Computed values

NaNb2O4Br3 (space group Cmm2) / r2SCAN+rVV10 / magnetic moment: 0.00 μB per formula unit